First-principles data

compound	space group	theory	magnetic moment [Bohr magnetons per atom]
K2CrSi3O9	P1	PBE+U	0.1